Within DFT (r2SCAN), rhombohedral Li<sub>4</sub>SnSb<sub>2</sub> (R-3m) is found to have a volume of the conventional unit cell (hexagonal axes, 21 atoms) of 464.1 Å³.